## FeCo2PtN in P4/mmm
SevenNet-0 (machine-learned potential) results
unit cell volume (5 atoms): 53.65 Å³
volume per atom: 10.73 Å³

## TiW3 in Fm-3m
r2SCAN results
cell volume V (16 atoms): 252.3 Å³

## CsLi2RhCl6 in R-3
MACE-MPA-0 (machine-learned potential) results
unit-cell volume (hexagonal axes, 30 atoms): 870.0 Å³

## cubic double perovskite Ba2ZnWO6
HSE06 results
unit cell volume (Z = 4): 537.0 Å³

## ZnO
r2SCAN results
volume of the unit cell (4 atoms): 47.24 Å³

## Li8TlPb2BiO12 in P2
r2SCAN results
volume of the conventional unit cell: 257.0 Å³
number of formula units Z: 1

## InGaN2 in P-4m2
r2SCAN results
unit cell volume: 54.03 Å³
number of formula units Z: 1

## Pt3In7 in Im-3m
r2SCAN results
unit-cell volume (Z = 4): 859.2 Å³

## CdB2O4 in Cccm
PBEsol results
cell volume V: 261.9 Å³
number of atoms in the cell: 28

## Ba5PdTl2 in Fmmm
r2SCAN results
cell volume V (Z = 8): 2694 Å³

## delafossite AgInO2
r²SCANh results
conventional cell volume (hexagonal axes): 175.7 Å³
number of formula units Z: 3

## Cs2SiF6 in Fm-3m
LDA results
volume of the conventional unit cell (36 atoms): 620.2 Å³
volume per atom: 17.23 Å³

## Ca3Sc5Al4 in P4/mmm
PBEsol results
conventional cell volume: 286.1 Å³
number of atoms in the cell: 12
volume per atom: 23.84 Å³

## La2Fe2Cd in Pbam
PBE results
unit-cell volume: 473.6 Å³
number of atoms in the cell: 20

## Ba3BiPd2O9 in C2/c
r2SCAN results
unit cell volume (60 atoms): 883.2 Å³

## Cd2B2O5 in P-1
MACE-MPA-0 (machine-learned potential) results
volume of the unit cell: 221.5 Å³
number of formula units Z: 2

## ordered Zn0.5Cd0.5Se in Pmn21
Stillinger-Weber (force field) results
unit cell volume: 221.2 Å³
number of atoms in the cell: 8

## La2Ag3Au in Pmm2
SevenNet-0 (machine-learned potential) results
volume of the conventional unit cell (Z = 1): 150.2 Å³

## K2Li8TaNbO10 in P1
PBE results
unit cell volume: 247.1 Å³
number of atoms in the cell: 22
volume per atom: 11.23 Å³

## ScIn3O6 in R3
r2SCAN results
cell volume (hexagonal axes): 375.0 Å³
number of formula units Z: 3
volume per atom: 12.50 Å³

## Hf10C6As5 in P-6m2
r2SCAN results
conventional cell volume: 324.7 Å³
number of formula units Z: 1

## PrC12Br2 in C2/m
r²SCAN+rVV10 results
volume of the conventional unit cell: 851.4 Å³
number of formula units Z: 4

## cubic LaAlO3 in Pm-3m
SevenNet-l3i5 (machine-learned potential) results
unit cell volume: 55.34 Å³
number of atoms in the cell: 5

## Pd5PtCu4 in P2/m
HSE06 results
unit cell volume: 139.0 Å³
number of formula units Z: 1